Calculated properties

At the DFT (r2SCAN) level, S₄SiSr₂ (space group Ama2) (remark: doubtful) shows an electron effective mass m* of 0.67 m_e. According to r2SCAN+rVV10, C₂₀H₈O₆ (space group I4₁md) has an electron effective mass m* of 14.00 m_e. At the DFT (PBEsol) level, the calcium hafnium zirconium nitride Ca₃HfZr₂N₆ (space group C2/m) (remark: doubtful) shows an electron effective mass m* of 0.24 m_e. According to hybrid DFT (HSE06), AgCdCuS₄Si (space group I-4) has an electron effective mass m* of 0.22 m_e.